DFT results

[DFT-r2SCAN] SrTaAsO6 [P312], at T = 600 K: lattice thermal conductivity κ_L = 2.6 W/(m·K), phonon thermal conductivity of the isotopically pure crystal = 2.6 W/(m·K), κ_lat (grain size 100 nm) = 2.2 W/(m·K), phonon thermal diffusivity D_ph = 0.94 mm²/s, C_V/V = 2.81 MJ/(m³ K), heat-capacity-weighted anharmonic phonon linewidth as a percentage of frequency = 4.3
[r2SCAN+rVV10] C10H16N4Se3 [P21]: effective mass of electrons = 4.30 m₀
[DFT-r2SCAN] Cs3MgZn2F9 [P-3m1]: effective mass of electrons = 0.50 m₀
[DFT-r2SCAN] La-Y-Ir-Al compound LaYIr2Al [Imm2]: elastic stiffness constant C11 = 190 GPa, elastic stiffness constant C12 = 85.3 GPa, elastic stiffness constant C13 = 99.1 GPa, elastic stiffness constant C22 = 201 GPa, elastic stiffness constant C23 = 62.4 GPa, elastic stiffness constant C33 = 167 GPa
[DFT-r2SCAN] Pr2AuP3 [Pnma], (001) surface, ending in Pr over 2 P: electron work function = 3.01 eV
[HSE06 with spin–orbit coupling] indium telluride (InTe) [R-3m], n-type conduction: thermoelectric power at room temperature and a carrier density of 1e+18 cm⁻³ = -433 μV K⁻¹, thermoelectric power at room temperature and a carrier density of 1e+19 cm⁻³ = -240 μV K⁻¹, thermoelectric power at room temperature and a carrier density of 1e+20 cm⁻³ = -83 μV K⁻¹, thermoelectric power at room temperature and a carrier density of 1e+21 cm⁻³ = -20 μV K⁻¹
[DFT-r2SCAN] Mg-Hf-In compound MgHf12In3 [P4/mmm]: interband ε_2 at 0.5 eV = 64, interband ε_2 at 0.75 eV = 57, interband ε_2 at 1 eV = 57, interband ε_2 at 1.25 eV = 43, interband ε_2 at 1.5 eV = 31, interband ε_2 at 2 eV = 23
[SCAN+rVV10] Sn3SiO [Cmcm] (remark: doubtful: it includes the strain energy of another functional's geometry): formation energy from the elements = -0.04 eV per atom
[DFT-r2SCAN] scandium cobalt carbide (Sc3CoC4) [Immm]: compression modulus = 183 GPa
[DFT-r2SCAN] manganese cobalt germanide (Mn3Co4Ge) [I4/mmm] (remark: without LO-TO splitting): highest phonon wavenumber at q = 0 (without LO–TO splitting) = 308 cm⁻¹
[r2SCAN+rVV10] amorphous germanium-tellurium-selenium (37 at.% Ge, 55 at.% Te and 8 at.% Se) (remark: a learned potential made the glass): density = 5.354 g/cm^3, modulus of elasticity in tension = 22.709 GPa, mean coordination number ⟨r⟩ = 2.760, bond length (mean) = 2.652 Å, formation energy per atom = 0.027 eV per atom
[DFT-PBEsol] InB4NAs4 [R3m]: elastic tensor component C33 = 315.4 GPa, elastic tensor component C44 = 75.50 GPa, ν_H = 0.204, longitudinal sound speed in the polycrystalline material = 6.859 km s⁻¹, transverse acoustic velocity v_T in polycrystalline form = 4.181 km s⁻¹, Debye temperature (elastic) = 570.0 K
[r2SCAN+rVV10] BaSnS3 [Cmcm]: E(VB) − E(VB−1) = 0.26 eV
[r2SCAN+U and HSE06] magnesium indium molybdenum fluoride (MgInMoF6) [P-31c]: static k value = 10.4
[DFT-r2SCAN] YAsO3 [R3m] (remark: signs depend on the cell's orientation): ionic Pockels coefficient r22 = -2.43 pm/V, ionic Pockels coefficient r33 = -1.95 pm/V, ionic Pockels coefficient r13 = 1.02 pm/V, ionic Pockels coefficient r51 = 0.54 pm/V
[DFT-HSE06] thorium rhenium chloride (ThReCl) [P-3m1]: calculated E_gap = 0.00 eV
[r2SCAN+rVV10] indium aluminum iodide (InAlI4) [P21/m]: formation energy from the elements = -0.70 eV per atom
[DFT-r2SCAN] CaRh2GeSi [P4/nmm]: CIE L* = 80, CIELAB a* = 3, CIELAB yellow-blue coordinate b* = 10, C* = 11
[DFT-HSE06] Ag2BeSiS4 [I-4], H at an interstitial site: E(+1/-1) - E_VBM = 1.87 eV, E_CBM - E(+1/-1) = 1.51 eV
[r2SCAN+rVV10] a-B0.549C0.451:H (18 at.% H, density 2.397 g/cm³) (remark: a learned potential made the glass; the glass is under strong stress; this method failed its lab check; its conductivities tend to be low): Allen–Feldman κ at 100 K = 0.448 W/(m·K), Allen–Feldman κ at 150 K = 0.803 W/(m·K), Allen–Feldman κ at 200 K = 1.13 W/(m·K), Allen–Feldman κ at 250 K = 1.40 W/(m·K), Allen–Feldman κ at 400 K = 1.94 W/(m·K), Allen–Feldman κ at 500 K = 2.14 W/(m·K)
[r2SCAN with spin–orbit coupling] ScOF [P21/c], electrons (remark: The electrons are so heavy that they may hop rather than move in bands, which the calculation assumes): thermoelectric power at 600 K and a carrier density of 1e+18 cm⁻³ = -847 μV K⁻¹, thermoelectric power at 600 K and a carrier density of 1e+19 cm⁻³ = -649 μV K⁻¹, thermoelectric power at 600 K and a carrier density of 1e+20 cm⁻³ = -451 μV K⁻¹, thermoelectric power at 600 K and a carrier density of 1e+21 cm⁻³ = -253 μV K⁻¹
[DFT-r2SCAN] niobium chromium carbide (NbCr2C2) [P-3m1]: min. optical phonon freq. (Γ point) = 167 cm⁻¹, highest zone-centre vibrational wavenumber excluding the longitudinal-optical (LO) shift = 650 cm⁻¹
[SevenNet-0 (machine-learned potential)] MnNi6Ga [P4/mmm], -2.4% uniaxial strain along [001]: V/N = 11.2 A^3/atom
[DFT-r2SCAN] Dy-Ni-Zn compound DyNiZn [P-62m]: interband ε_2 at 0.5 eV = 109, interband ε_2 at 0.75 eV = 57, interband ε_2 at 1 eV = 36, interband ε_2 at 1.25 eV = 31, interband ε_2 at 1.5 eV = 20, interband ε_2 at 2 eV = 18
[DFT-HSE06] Co-Pd compound CoPd [P-3m1], (10-10) facet, 9.1 Å thick layer: electron work function = 4.69 eV
[DFT-PBEsol] sodium lithium tantalum oxide (NaLiTa2O6) [R3], R3 ordered phase, 46% dissimilar pairs: calculated E_gap = 4.59 eV
[DFT-HSE06] BaSrS2O8 [P-3m1], N substitutional on O (1-fold site), 1 out of 24 (remark: doubtful: it includes the strain energy of another functional's geometry): substitution energy = 5.33 eV
[N12] scandium indium yttrium nitride (Sc2InYN4) [P2/m] (remark: without LO-TO splitting): highest phonon wavenumber at q = 0 (without LO–TO splitting) = 610 cm⁻¹
[r2SCAN+rVV10 with HSE06 band edges] rubidium actinium bismuth sulfide (Rb3Ac2BiS6) [C2/m], antisite Rb on the Ac sublattice (remark: further charges may be stable): E(-1/-2) - E_VBM = 0.83 eV, E_CBM - E(-1/-2) = 2.93 eV
[r2SCAN+U+rVV10] MoBr2Cl3 [P-1]: ΔE_hull = 141 meV atom⁻¹, density = 3.76 g/cm^3
[r2SCAN+rVV10] barium tin chloride (Ba3SnCl8) [I4/mmm]: barium 5p occupation number per atom = 6.0, barium 5p band centre (filled states only, valence band top at zero) = -10.94 eV, tin 5s occupation number per atom = 2.0, tin 5s band centre (filled states only, valence band top at zero) = -4.25 eV, tin 5p occupation number per atom = 1.2, chlorine 3p occupation number per atom = 5.7
[DFT-r2SCAN] K5NaF6 [C2/m]: minimum sodium–fluorine bond distance d_min = 2.44 Å, minimum potassium–fluorine bond distance d_min = 2.59 Å